Task: estimate the r²SCAN result for IrP2O7 (P-1, no. 2) (T = 300 K).
Answer: lattice thermal conductivity (a) 8.2 W/(m K), lattice thermal conductivity (b) 7.5 W/(m K) and lattice thermal conductivity (c) 6.9 W/(m K)

Q: What does r²SCAN give for Cu3TaTe2S2 (Cmm2, no. 35) (T = 300 K)?
A: The lattice thermal conductivity (a) is 5.1 W/(m K), the lattice thermal conductivity (b) is 4.8 W/(m K) and the lattice thermal conductivity (c) is 4.2 W/(m K).

Task: estimate the r²SCAN result for the lanthanum manganese tin sulfide La6MnSn2S14 (P3, no. 143) (T = 300 K).
Answer: lattice thermal conductivity (a) 1.3 W/(m K), lattice thermal conductivity (b) 1.3 W/(m K) and lattice thermal conductivity (c) 1.5 W/(m K)

Q: What does r²SCAN give for La2GaSbO7 (Imma, no. 74) (T = 600 K)?
A: The lattice thermal conductivity (a) is 1.8 W/(m K), the lattice thermal conductivity (b) is 2.1 W/(m K) and the lattice thermal conductivity (c) is 1.9 W/(m K).

Task: estimate the r2SCAN+rVV10 result for Ga2Se2S (I41md, no. 109) (T = 300 K).
Answer: lattice thermal conductivity (a) 2.9 W/(m K), lattice thermal conductivity (b) 2.9 W/(m K) and lattice thermal conductivity (c) 2.3 W/(m K)

Q: What does r²SCAN give for monoclinic double perovskite Sr2YbNbO6 (T = 300 K)?
A: The lattice thermal conductivity is 3.1 W/(m K), the isotopically pure lattice thermal conductivity is 3.1 W/(m K), the lattice thermal conductivity in 100 nm grains is 2.3 W/(m K), the lattice thermal diffusivity is 1.2 mm²/s, the isochoric heat capacity is 2.47 MJ/(m³ K) and the heat capacity weighted anharmonic linewidth percent of frequency is 3.3.

Task: estimate the r²SCAN result for the barium yttrium fluoride Ba3Y2F12 (P4/mbm, no. 127) (T = 300 K).
Answer: lattice thermal conductivity 1.1 W/(m K), isotopically pure lattice thermal conductivity 1.1 W/(m K), lattice thermal conductivity in 100 nm grains 1.0 W/(m K), lattice thermal diffusivity 0.46 mm²/s, isochoric heat capacity 2.36 MJ/(m³ K) and heat capacity weighted anharmonic linewidth percent of frequency 6.5

Q: What does r²SCAN give for perovskite LaRhO3 (T = 600 K)?
A: The lattice thermal conductivity is 3.1 W/(m K), the isotopically pure lattice thermal conductivity is 3.1 W/(m K), the lattice thermal conductivity in 100 nm grains is 2.6 W/(m K), the lattice thermal diffusivity is 0.98 mm²/s, the isochoric heat capacity is 3.11 MJ/(m³ K) and the heat capacity weighted anharmonic linewidth percent of frequency is 4.9.

Q: What does r²SCAN give for CuMoO4 (P-1) (at 600 K)?
A: The lattice thermal conductivity is 2.7 W/(m K), the isotopically pure lattice thermal conductivity is 2.7 W/(m K), the lattice thermal conductivity in 100 nm grains is 2.3 W/(m K), the lattice thermal diffusivity is 0.86 mm²/s, the isochoric heat capacity is 3.14 MJ/(m³ K) and the heat capacity weighted anharmonic linewidth percent of frequency is 4.9.

Q: What does r2SCAN+rVV10 give for GeAsSe (C2/m, no. 12) (T = 300 K)?
A: The lattice thermal conductivity is 7.6 W/(m K), the isotopically pure lattice thermal conductivity is 8.0 W/(m K), the lattice thermal conductivity in 100 nm grains is 5.3 W/(m K), the lattice thermal diffusivity is 4.9 mm²/s, the isochoric heat capacity is 1.56 MJ/(m³ K) and the heat capacity weighted anharmonic linewidth percent of frequency is 0.76.

Task: estimate the r²SCAN result for Cu2AlBSe4 (I-4, no. 82) (T = 600 K).
Answer: lattice thermal conductivity (a) 2.3 W/(m K), lattice thermal conductivity (b) 2.3 W/(m K) and lattice thermal conductivity (c) 2.5 W/(m K)

Task: estimate the r2SCAN+rVV10 result for the silver scandium zirconium selenide AgScZrSe4 (Imma, no. 74) (T = 300 K).
Answer: lattice thermal conductivity (a) 2.0 W/(m K), lattice thermal conductivity (b) 1.9 W/(m K) and lattice thermal conductivity (c) 1.7 W/(m K)

Q: What does r2SCAN+rVV10 give for K2B2Se7 (C2/c, no. 15) (T = 600 K)?
A: The lattice thermal conductivity (a) is 0.56 W/(m K), the lattice thermal conductivity (b) is 0.35 W/(m K) and the lattice thermal conductivity (c) is 0.46 W/(m K).

Task: estimate the r²SCAN result for wolframite-type MgWO4 (P2/c, no. 13) (T = 600 K).
Answer: lattice thermal conductivity (a) 3.6 W/(m K), lattice thermal conductivity (b) 2.7 W/(m K) and lattice thermal conductivity (c) 5.0 W/(m K)

Task: estimate the r²SCAN result for type-d KCuF3 (T = 300 K).
Answer: lattice thermal conductivity (a) 1.8 W/(m K), lattice thermal conductivity (b) 1.8 W/(m K) and lattice thermal conductivity (c) 2.6 W/(m K)